{"compound": "orthorhombic Os2Si3 (osmium sesquisilicide)", "space_group": "#60", "system": "H interstitial defect (H_i)", "method": "r2SCAN with HSE06 band edges", "transition level ε(+/0) measured from the VBM [eV]": 1.42, "transition level ε(+/0) measured down from the CBM [eV]": 0.00}
{"compound": "trigonal Mo2Ti2Se5Te3", "space_group": "#156", "method": "r2SCAN+rVV10", "calculated density [g/cm³]": 6.306, "mean nearest-neighbour distance [Å]": 2.595, "cell parameter a [Å]": 3.478, "c-axis lattice parameter [Å]": 26.78, "mean distance between the titanium site and the 6 closest atoms [Å]": 2.644}
{"compound": "GaP (gallium phosphide)", "method": "PBE0", "Debye temperature θD [K]": 454, "lab value": "Debye temperature 460 K (zincblende, 300 K)"}
{"compound": "GeTcO4", "space_group": "Cmmm", "method": "r2SCAN meta-GGA", "V/N [Å³ per atom]": 10.2}
{"compound": "Gd2Cl3", "space_group": "C2/m", "method": "r2SCAN+rVV10", "mean-field transition temperature TMF [K]": 286, "paramagnetic Curie temperature θp [K]": -362, "lab value": "Curie-Weiss temperature -166 K"}
{"compound": "triclinic C15H13KN2OS2", "space_group": "#2", "method": "r2SCAN+rVV10", "G [GPa]": 4.5, "elastic modulus (E) [GPa]": 12.2, "Poisson's ratio": 0.34, "calculated density [g/cm³]": 1.54, "B [GPa]": 11.7, "universal anisotropy index A^U": 9.5}
{"compound": "monoclinic Ge2Nb2O7", "space_group": "#4", "method": "r2SCAN meta-GGA", "calculated density [g/cm³]": 4.88, "E_hull (compound itself excluded from the hull) [meV atom⁻¹]": 125, "cohesion energy [eV/atom]": 5.89}
{"compound": "tetragonal MoInOF2", "space_group": "#123", "method": "r2SCAN+U", "electron band mass [mₑ]": 0.38}
{"compound": "tetragonal RhNiP", "space_group": "#129", "method": "r2SCAN meta-GGA", "real part of the dielectric constant at a wavelength of 633 nm": 8.6, "optical dielectric constant (imaginary part, 633 nm)": 20}
{"compound": "tetragonal Cu3CrTi4", "space_group": "#123", "method": "DFT (PBEsol)", "V/N [Å³ per atom]": 13.9}
{"compound": "alpha-tantalum hemicarbide", "system": "electrons as charge carriers", "method": "HSE06 with spin–orbit coupling", "peak thermoelectric power factor per relaxation time at 300 K [×10¹⁰ W/(m K² s)]": 16, "peak thermoelectric power factor per relaxation time at 600 K [×10¹⁰ W/(m K² s)]": 58, "peak thermoelectric power factor per relaxation time at 900 K [×10¹⁰ W/(m K² s)]": 110}
{"compound": "monoclinic MgAl2Cl8 (magnesium tetrachloroaluminate)", "space_group": "#15", "system": "p-type carriers", "method": "r2SCAN with spin–orbit coupling", "remark": "The holes are so heavy that they may hop rather than move in bands, which the calculation assumes", "peak thermoelectric power factor per relaxation time at 300 K [×10¹⁰ W/(m K² s)]": 5.5, "peak thermoelectric power factor per relaxation time at 600 K [×10¹⁰ W/(m K² s)]": 5.4, "peak thermoelectric power factor per relaxation time at 900 K [×10¹⁰ W/(m K² s)]": 5.0}
{"compound": "tetragonal AuHf", "space_group": "#129", "method": "r2SCAN meta-GGA", "average vibrational frequency of the hafnium atoms [cm-1]": 125, "average vibrational frequency of the gold atoms [cm-1]": 94}
{"compound": "monoclinic hafnium oxide", "system": "substitutional N impurity at the O site complexed with a substitutional Sr impurity at the Hf site (NO–SrHf)", "method": "HSE06 hybrid DFT", "remark": "N_O–Sr_Hf(0) has rearranged away from the named sites; the host may rearrange around N_O–Sr_Hf(0)", "metastable transition level ε(+/0) measured from the VBM [eV]": 1.75, "metastable transition level ε(+/0) measured down from the CBM [eV]": 3.93}
{"compound": "orthorhombic AlGd3O6", "space_group": "#36", "system": "temperature: 300 K", "method": "r2SCAN meta-GGA", "a-axis lattice thermal conductivity [W/mK]": 4.6, "phonon thermal conductivity along b [W/mK]": 3.7, "κ_lat (c axis) [W/mK]": 6.0}
{"compound": "rhombohedral SrRaSe2", "space_group": "#166", "method": "DFT (PBEsol)", "bulk elastic modulus [GPa]": 41}
{"compound": "orthorhombic Ga5Au3Sr2", "space_group": "#72", "method": "r2SCAN meta-GGA", "bulk elastic modulus [GPa]": 73}
{"compound": "Zr2MoB6", "space_group": "P6/mmm", "method": "MS1", "calculated E_gap [eV]": 0.00}
{"compound": "RbFeMo2O8", "space_group": "P-3m1", "method": "rVV10", "formation enthalpy [eV/atom]": -2.02}
{"compound": "melt-quenched amorphous 28.2Ta2O5·47.4SiO2·24.4HfO2", "method": "r2SCAN+rVV10", "remark": "a learned potential made the glass", "mass density (ρ) [g/cm³]": 5.89}
{"compound": "orthorhombic Li4Rb3KTe4", "space_group": "#25", "method": "PET-OMat-S+D3(BJ) (machine-learned potential)", "E − E(I4mm ordering) [meV atom⁻¹]": -0.287}
{"compound": "parafransoletite (Ca3Be2(HPO4)2(PO4)2·4H2O)", "method": "r2SCAN shifted to the HSE06 gap", "n∞": 1.58, "electronic part of the relative permittivity (εel)": 2.49, "real refractive index (589 nm)": 1.59, "long-wavelength refractive-index anisotropy": 0.029, "optical birefringence at 589 nm": 0.030, "νd": 85, "lab value": "refractive index 1.588 (parafransoletite, at 589 nm, greatest principal value)"}
{"compound": "tetragonal AlTaO4 (aluminum tantalate)", "space_group": "#109", "system": "missing Ta atom (VTa)", "method": "r2SCAN with HSE06 band edges", "remark": "further charges may be stable", "no-phonon line energy for hole trapping by the defect in charge state -4 [eV]": 2.29, "Franck-Condon shift dFC for capture of a hole by a center of charge -4 [eV]": 1.04, "mean energy of the phonons coupled to hole capture by a centre of charge -4 [meV]": 60, "lower bound to the Huang-Rhys S factor for hole capture at a centre in charge state -4": 17.4, "classical barrier ΔEb for non-radiative hole capture in the -4 charge state [eV]": 0.37, "PL band maximum ħω_max for radiative capture of a VBM hole in charge state -4 [eV]": 1.25}
{"compound": "trigonal MoInN2", "space_group": "#156", "method": "DFT (PBEsol)", "G [GPa]": 75, "elastic modulus (E) [GPa]": 194}